Simulation summary

formula & space group & theory & remark & result \\
\hline
FeNi$_{12}$Sb$_{3}$ (iron nickel antimonide) & P4/mmm, No. 123 & r²SCAN & - & iron site moment 3.24 μ_B \\
Ba$_{4}$SiGeTe$_{8}$ & Pm, No. 6 & PBEsol+D3(BJ) & doubtful: it includes the strain energy of another functional's geometry & formation energy per atom -0.99 eV/atom \\